crystal & symmetry & method & result \\
\hline
β′-As2Te3 & P21/m & r2SCAN+D4 & unit cell volume 1158 Å³; number of atoms in the cell 40; volume per atom 28.95 Å³ \\
GaNaSe$_{2}$ & I4/mcm & TM & cell volume V 354.7 Å³; number of formula units Z 4 \\
NO$_{2}$SrTa & I4cm & TPSS & unit cell volume 266.4 Å³; number of atoms in the cell 20 \\
GdMg$_{4}$Tl$_{3}$ & Amm2 & DFT (r2SCAN) & unit cell volume (16 atoms) 397.0 Å³ \\
As$_{2}$S$_{13}$Zn$_{10}$ & Cm & r2SCAN+rVV10 & unit cell volume (Z = 2) 1028 Å³ \\
AsCaSc & P4/nmm & hybrid DFT (HSE06) & cell volume 140.7 Å³; number of formula units Z 2 \\
AsHf$_{3}$PS$_{3}$ & P-6 & DFT-PBEsol & cell volume 153.9 Å³; number of formula units Z 1 \\
AgPt & P-3m1 & DFT-PBEsol & unit cell volume 62.67 Å³; number of formula units Z 2 \\
tantalum & P6$_{3}$/mmc & DFT-PBEsol & unit cell volume 218.9 Å³; number of atoms in the cell 12 \\
Ag$_{4}$Be$_{8}$O$_{16}$Si$_{3}$ & P-3m1 & hybrid DFT (HSE06) & unit cell volume 273.1 Å³; number of atoms in the cell 31; volume per atom 8.810 Å³ \\
CMgSc$_{2}$ & R-3m & MS2 & unit-cell volume (hexagonal axes, Z = 3) 231.9 Å³ \\
I$_{6}$K$_{3}$Lu & Fm-3m & PET-OMat-S (machine-learned potential) & volume of the conventional unit cell (40 atoms) 2016 Å³; volume per atom 50.41 Å³ \\
Ag$_{3}$Cu$_{3}$SbSn & Pmm2 & DFT-PBE & unit cell volume (8 atoms) 139.3 Å³ \\
CoNiPt$_{2}$ & P4/mmm & DFT (r2SCAN) & unit cell volume (Z = 1) 53.17 Å³ \\
Cl$_{3}$Li$_{5}$O & P6$_{3}$/mcm & DFT (r2SCAN) & conventional cell volume (Z = 2) 255.1 Å³; volume per atom 14.17 Å³ \\
Mg$_{8}$N$_{16}$ScZr$_{7}$ & P-42m & DFT (r2SCAN) & cell volume 364.5 Å³; number of formula units Z 1 \\
CsNa$_{2}$O$_{6}$RbTi$_{2}$ & Amm2 & DFT (LDA) & unit-cell volume (24 atoms) 348.5 Å³ \\
copper tetracyanonickelate & Cmcm & r2SCAN+rVV10 & unit cell volume 578.8 Å³; number of formula units Z 4; volume per atom 14.47 Å³ \\
Ge$_{7}$Pb$_{3}$ & R3m & DFT-PBEsol & volume of the unit cell (hexagonal axes, 30 atoms) 839.6 Å³ \\
Al$_{2}$AsGaSb$_{2}$ & P3m1 & PET-OMAD-S (machine-learned potential) & unit cell volume (Z = 1) 160.6 Å³ \\
CuGe$_{2}$Y$_{3}$ & Pnma & DFT (r2SCAN) & volume of the unit cell 547.2 Å³; number of atoms in the cell 24 \\
Zr4ZnSn & I422 & DFT-PBEsol & unit-cell volume (Z = 2) 250.7 Å³; volume per atom 20.90 Å³ \\
Ag$_{3}$Ir$_{2}$Ni & C2/m & DFT-PBEsol & unit cell volume (12 atoms) 175.3 Å³ \\
La$_{2}$LuO$_{6}$Y & Pm & DFT-PBE & cell volume V 150.0 Å³; number of atoms in the cell 10 \\
CuNbRh$_{2}$ & P4/mmm & DFT (r2SCAN) & volume of the unit cell 56.13 Å³; number of atoms in the cell 4 \\
bismuth selenide & Pnma & DFT-PBEsol & cell volume (Z = 4) 548.4 Å³ \\
pyrite-type palladium disulfide & Pa-3 & rVV10 & unit cell volume (Z = 4) 217.7 Å³ \\
silicon & Cmcm & hybrid DFT (HSE06) & unit-cell volume (4 atoms) 59.49 Å³ \\
Ca2PH & P-3m1 & DFT-PBEsol & unit-cell volume (Z = 1) 91.48 Å³ \\
La12OCl34 & P-1 & DFT (r2SCAN) & unit-cell volume 1290 Å³; number of atoms in the cell 47 \\
LiLuPdSn & F-43m & r2SCAN+rVV10 & unit cell volume (16 atoms) 286.6 Å³ \\
Cd$_{8}$SSe$_{5}$Te$_{2}$ & F222 & DFT (r2SCAN) & unit-cell volume 1540 Å³; number of formula units Z 4 \\